First-principles data

Compound; Space group; Functional; Plasma energy [eV]; rms Fermi velocity ⟨v_F²⟩^(1/2) [×10⁵ m/s]; Figure of merit ρ0λ [×10⁻¹⁶ Ω m²]; Lowest Drude plasma frequency [eV]; Highest plasma frequency ωp in any direction [eV]; Resistivity × MFP along the best axis [×10⁻¹⁶ Ω m²]
YAm5N6; C2/m; DFT-r2SCAN; 1.97; 1.68; 23.0; 1.83; 2.15; 19.9